Calculations on GaP (gallium(III) phosphide) [P6_3/mmc, No. 194] with rSCAN yield a cell volume of 67.73 Å³ and a number of atoms in the cell of 4. Calculations on Sc2InYN4 [Cmmm, No. 65] with PET-OMat-S (machine-learned potential) yield a conventional cell volume (16 atoms) of 203.8 Å³ and a volume per atom of 12.74 Å³. With DFT-PBE, we obtain for M'-yttrium tantalate [P2/c, No. 13] a unit-cell volume of 150.9 Å³, a number of atoms in the cell of 12 and a volume per atom of 12.58 Å³. With PET-MAD-S 1.6 (machine-learned potential), we obtain for CuIn2BiSe2 [I-4m2, No. 119] a unit cell volume (12 atoms) of 344.8 Å³ and a volume per atom of 28.74 Å³. With DFT-PBE, we obtain for ordered Si0.5Ge0.5O2 [Cmmm, No. 65] a volume of the conventional unit cell (12 atoms) of 107.1 Å³ and a volume per atom of 8.927 Å³. With DFT (LDA), we obtain for Rh3Co [Pm-3m, No. 221] (remark: doubtful) a unit-cell volume (Z = 1) of 49.89 Å³ and a volume per atom of 12.47 Å³. With DFT-PBEsol, we obtain for K6H2ClF3 [Cm, No. 8] a unit cell volume (Z = 2) of 518.2 Å³. Calculations on Zn4Sn2SiGeO12 [R3, No. 146] with DFT-PBE yield a volume of the unit cell (hexagonal axes) of 629.2 Å³, a number of formula units Z of 3 and a volume per atom of 10.49 Å³. With DFT-r2SCAN, we obtain for Cd2SnGeAs4 [Fmm2, No. 42] a conventional cell volume of 859.2 Å³ and a number of atoms in the cell of 32. Calculations on Y2ZnPbBi [R-3m, No. 166] with DFT-r2SCAN yield a unit-cell volume (hexagonal axes) of 1628 Å³ and a number of formula units Z of 12. With DFT-HSE06, we obtain for Nb4TaMo [P-3m1, No. 164] a unit cell volume of 104.4 Å³ and a number of formula units Z of 1. With DFT-r2SCAN, we obtain for cubic perovskite potassium magnesium trifluoride a unit-cell volume (5 atoms) of 63.09 Å³. Calculations on Y27GeB53 [P-6m2, No. 187] with DFT-r2SCAN yield a volume of the unit cell of 994.7 Å³ and a number of atoms in the cell of 81. Calculations on Ti3FeRu4 [P4/mmm, No. 123] with DFT-r2SCAN yield a cell volume V (Z = 1) of 113.0 Å³ and a volume per atom of 14.13 Å³. With DFT-r2SCAN, we obtain for La2O3 (lanthanum(III) oxide) [R32, No. 155] a volume of the conventional unit cell (hexagonal axes) of 268.6 Å³, a number of formula units Z of 3 and a volume per atom of 17.91 Å³. Calculations on Cd3Zn2S3Se2 [Cm, No. 8] with Stillinger-Weber (force field) yield a volume of the conventional unit cell of 476.5 Å³ and a number of atoms in the cell of 20. With vdW-DF2, we obtain for VF5 (vanadium pentafluoride) [P4/n, No. 85] a volume of the unit cell (Z = 2) of 166.4 Å³. With r2SCAN+D4, we obtain for SiSeS [P21/c] a conventional cell volume of 298.9 Å³ and a number of formula units Z of 4. Calculations on CaYC4 [P4/nmm] with DFT-PBEsol yield a volume of the unit cell of 170.5 Å³ and a number of formula units Z of 2. Calculations on IrO2 (iridium dioxide) [P4_2/mnm, No. 136] with PET-OMAD-S (machine-learned potential) yield a unit cell volume (Z = 2) of 63.15 Å³. Calculations on KTa(BO3)2 [R-3, No. 148] with r2SCAN+rVV10 yield a volume of the unit cell (hexagonal axes) of 366.3 Å³ and a number of atoms in the cell of 30. Calculations on In2Ga5As6Sb [R3m] with r2SCANh yield a conventional cell volume (hexagonal axes) of 1051 Å³ and a number of atoms in the cell of 42. With DFT-r2SCAN, we obtain for CsInBr3 [P-1, No. 2] a volume of the conventional unit cell (10 atoms) of 436.9 Å³. With DFT-r2SCAN, we obtain for NaTl2Cu2F7 [I4/mmm, No. 139] a volume of the conventional unit cell of 354.0 Å³ and a number of formula units Z of 2. With DFT-PBEsol, we obtain for In2AlSb3 [P-3m1, No. 164] a volume of the unit cell (6 atoms) of 155.9 Å³ and a volume per atom of 25.99 Å³. With rVV10, we obtain for CAl4I6O [R3m, No. 160] a volume of the conventional unit cell (hexagonal axes, 36 atoms) of 1273 Å³ and a volume per atom of 35.35 Å³. With DFT-r2SCAN, we obtain for Cu2Al5 [I4/mmm, No. 139] a conventional cell volume of 202.6 Å³, a number of atoms in the cell of 14 and a volume per atom of 14.47 Å³. With r2SCANh, we obtain for Ba7CaZn16O24 [Fmmm, No. 69] a conventional cell volume (192 atoms) of 2498 Å³. With DFT-r2SCAN, we obtain for Ruddlesden–Popper Na2Eu2Ti3O10 a volume of the unit cell (Z = 2) of 412.4 Å³. With DFT-r2SCAN, we obtain for V3Zn3N [Fd-3m, No. 227] a volume of the conventional unit cell of 1334 Å³ and a number of formula units Z of 16. With rev-vdW-DF2, we obtain for Ho2Te5 [Cmcm] a volume of the conventional unit cell (28 atoms) of 813.7 Å³. With PET-OMAD-S (machine-learned potential), we obtain for Pb3ZnSTeSe2 [Amm2] a cell volume of 456.7 Å³ and a number of formula units Z of 2.